monoclinic CaBi (No. 12)
functional: r2SCAN+rVV10
number of electrons in occupied 6s states per Bi atom: 1.9
occupied Bi 6s band centre relative to EF: -10.68 eV
number of electrons in occupied 6p states per Bi atom: 4.3
occupied Bi 6p band centre relative to EF: -2.13 eV

orthorhombic SbTe2 (No. 64)
functional: r2SCAN+rVV10
number of electrons in occupied 5s states per Sb atom: 1.9
occupied Sb 5s band centre relative to EF: -9.11 eV
number of electrons in occupied 5p states per Sb atom: 2.8
number of electrons in occupied 5s states per Te atom: 1.9
occupied Te 5s band centre relative to EF: -11.06 eV
number of electrons in occupied 5p states per Te atom: 4.2

monoclinic Sc5Zr (No. 8)
functional: r2SCAN
number of electrons in occupied 3d states per Sc atom: 1.8
occupied Sc 3d band centre relative to EF: -0.92 eV
number of electrons in occupied 4d states per Zr atom: 3.3
occupied Zr 4d band centre relative to EF: -1.01 eV

monoclinic RbFeTaSe3 (No. 11)
functional: r2SCAN
number of electrons in occupied 4p states per Se atom: 4.7
centre of gravity of the occupied Se 4p states with respect to the top of the valence band: -3.76 eV

orthorhombic Mg2Pd2In (No. 43)
functional: r2SCAN
number of electrons in occupied 4d states per Pd atom: 9.5
occupied Pd 4d band centre relative to EF: -3.00 eV
number of electrons in occupied 5s states per In atom: 1.4
occupied In 5s band centre relative to EF: -5.91 eV
number of electrons in occupied 5p states per In atom: 2.9
occupied In 5p band centre relative to EF: -2.87 eV

Ag2MgFeF7 (Imma)
functional: r2SCAN+U
number of electrons in occupied 4d states per Ag atom: 10
centre of gravity of the occupied Ag 4d states with respect to the top of the valence band: -0.91 eV
number of electrons in occupied 3d states per Fe atom: 5.5
centre of gravity of the occupied Fe 3d states with respect to the top of the valence band: -6.80 eV
number of electrons in occupied 2p states per F atom: 5.7
centre of gravity of the occupied F 2p states with respect to the top of the valence band: -4.04 eV

BaCa2Ir (Cmcm)
functional: r2SCAN+rVV10
number of electrons in occupied 5p states per Ba atom: 6.0
occupied Ba 5p band centre relative to EF: -13.83 eV
number of electrons in occupied 5d states per Ir atom: 8.9
occupied Ir 5d band centre relative to EF: -1.89 eV

triclinic SiSCl (No. 2)
functional: r2SCAN+rVV10
number of electrons in occupied 3p states per Si atom: 2.2
number of electrons in occupied 3p states per S atom: 4.5
centre of gravity of the occupied S 3p states with respect to the top of the valence band: -2.65 eV
number of electrons in occupied 3p states per Cl atom: 5.4
centre of gravity of the occupied Cl 3p states with respect to the top of the valence band: -3.21 eV